{"compound": "cubic LiAlC4N4", "space_group": "P-43m, No. 215", "method": "SCAN+rVV10", "conventional cell volume [Å³]": 204.0, "number of formula units Z": 1, "volume per atom [Å³]": 20.40}
{"compound": "cubic AuAgSn", "space_group": "F-43m, No. 216", "method": "N12", "volume of the unit cell [Å³]": 265.7, "number of formula units Z": 4}
{"compound": "trigonal SrAl2C2", "space_group": "P-3m1, No. 164", "method": "WC", "volume of the unit cell [Å³]": 70.79, "number of atoms in the cell": 5, "volume per atom [Å³]": 14.16}
{"compound": "tetragonal Mg2Y2CuAu3", "space_group": "I4mm, No. 107", "method": "r2SCAN+SOC", "cell volume (16 atoms) [Å³]": 315.8}
{"compound": "tetragonal GdRu4Si4", "space_group": "P4/nmm, No. 129", "method": "PBE", "conventional cell volume (18 atoms) [Å³]": 271.3}
{"compound": "orthorhombic TaAl2", "space_group": "Pnma, No. 62", "method": "r²SCAN", "cell volume V (Z = 4) [Å³]": 192.0}
{"compound": "orthorhombic Ba2SnO4", "space_group": "Fddd, No. 70", "method": "rigid-ion Morse (force field)", "volume of the unit cell [Å³]": 1167, "number of atoms in the cell": 56}
{"compound": "cubic Nb3In", "space_group": "Pm-3n, No. 223", "method": "MS-B86bl", "cell volume [Å³]": 148.5, "number of formula units Z": 2, "volume per atom [Å³]": 18.56}
{"compound": "tetragonal AgTlS2", "space_group": "I-4m2, No. 119", "method": "SevenNet-l3i5 (machine-learned potential)", "remark": "doubtful: it relaxed to a cell whose proportions differ from the given one's by over 8%", "volume of the conventional unit cell [Å³]": 184.8, "number of atoms in the cell": 8, "volume per atom [Å³]": 23.10}
{"compound": "rhombohedral Na2CrOsO6", "space_group": "R-3, No. 148", "method": "r²SCAN", "unit-cell volume (hexagonal axes) [Å³]": 317.1, "number of formula units Z": 3}
{"compound": "tetragonal Mo2RuB2", "space_group": "P4/mbm, No. 127", "method": "r²SCAN", "unit-cell volume [Å³]": 110.7, "number of atoms in the cell": 10, "volume per atom [Å³]": 11.07}
{"compound": "LiBaB9O15", "space_group": "R-3c", "method": "revPBE", "unit cell volume (hexagonal axes, 156 atoms) [Å³]": 1917}
{"compound": "trigonal BeZn5Se2Te4", "space_group": "P3m1, No. 156", "method": "HSE06", "volume of the unit cell [Å³]": 310.7, "number of formula units Z": 1}
{"compound": "monoclinic TiSiP2I2", "space_group": "Pm, No. 6", "method": "rev-vdW-DF2", "unit cell volume [Å³]": 153.6, "number of atoms in the cell": 6}
{"compound": "tetragonal Cs2K2OI2", "space_group": "I4/mmm, No. 139", "method": "MACE-MPA-0 (machine-learned potential)", "volume of the unit cell [Å³]": 576.2, "number of atoms in the cell": 14, "volume per atom [Å³]": 41.16}
{"compound": "TaTiNb4Si4", "space_group": "P4/m", "method": "PBEsol", "volume of the conventional unit cell (Z = 1) [Å³]": 154.0}